DFT results

crystal & space group & functional & result \\
\hline
tetragonal RaCrS2 & No. 129 & r2SCAN+rVV10 & plasma frequency 0.56 eV; rms Fermi velocity 2.17 ×10⁵ m/s; resistivity times mean free path 365 ×10⁻¹⁶ Ω m²; lowest plasma frequency 0.04 eV; highest plasma frequency 0.68 eV; resistivity times mean free path along best axis 244 ×10⁻¹⁶ Ω m² \\
triclinic C19H13Cl2NO2S & No. 2 & r2SCAN+rVV10 & mean Bader charge (C) 0.16 e; mean Bader charge (H) 0.07 e; mean Bader charge (O) -1.20 e; mean Bader charge (N) -1.30 e; mean Bader charge (S) 0.12 e; mean Bader charge (Cl) -0.21 e \\
FePt7Cu4 & C2/m & r2SCAN & plasma frequency 3.91 eV; rms Fermi velocity 3.99 ×10⁵ m/s; resistivity times mean free path 14.9 ×10⁻¹⁶ Ω m²; lowest plasma frequency 3.21 eV; highest plasma frequency 4.53 eV; resistivity times mean free path along best axis 11.7 ×10⁻¹⁶ Ω m² \\
VSe2 & P-3m1 & sX-LDA & largest spin moment on one atom 2.032 μB \\
FeRh4Zn2Ge & P4/mmm & r2SCAN & permittivity at 633 nm (ε1) 6.3; permittivity at 633 nm (ε2) 25 \\
tetragonal GaAl4As5 & No. 119 & r2SCAN & density 4.011 g/cm³; mean distance to the nearest neighbour 2.457 Å; lattice constant a 4.017 Å; lattice constant c 28.34 Å; mean distance from the As site to its 4 nearest neighbours 2.458 Å \\
triclinic C13H13N5S & No. 2 & r2SCAN+rVV10 & energy above hull 201 meV/atom; cohesive energy 4.94 eV/atom; density 1.41 g/cm³ \\
monoclinic Ba4Bi5As2 & No. 10 & r2SCAN+rVV10 & formation energy -0.90 eV per atom \\